Computed values

With M05-2X, we obtain for NaAuBaTeSe (space group P2) (-2.4% uniaxial strain along [010]) a calculated band gap of 5.0 eV.

With DFT (LDA), we obtain for ordered Ba₀.₅Ca₀.₅InN (space group Imma) (on the lattice of BaSrIn2N2) a calculated band gap of 0.0 eV.